DFT results

Q: What does r2SCAN give for AcAs (Fm-3m)?
A: The total spin moment per formula unit is 0.00 μB.

Q: What does r2SCAN+U give for Bi₂SrO₄ (R-3m)?
A: The total spin moment per formula unit is 0.00 μB.

Q: What does SCAN give for Fe2MnNi (P2/m) (remark: another spin order may be lower)?
A: The total spin moment per formula unit is 8.93 μB.

Task: estimate the r2SCAN result for CsPb(CO3)F (P-6m2).
Answer: total spin moment per formula unit 0.00 μB

Task: estimate the r2SCAN result for AlCsGe₃O₈ (P-1).
Answer: total spin moment per formula unit 0.00 μB

Task: estimate the BEEF-vdW result for EuAgSeF (P4/nmm).
Answer: total spin moment per formula unit 6.98 μB

Q: What does PW91 give for Co2Ni2Al3 (R-3m) (remark: another spin order may be lower)?
A: The total spin moment per formula unit is 2.91 μB.

Task: estimate the r2SCAN+rVV10 result for MnRb₂Se₂ (Ibam).
Answer: total spin moment per formula unit 0.00 μB